DFT results

We ran r2SCAN on rhombohedral AlY2Zn16 (space group R3m) and found that its total magnetic moment is 0.00 μB per formula unit.

We ran r2SCAN on monoclinic Cr2H5Mn3 (space group C2/m) and found that its total magnetic moment is 0.00 μB per formula unit.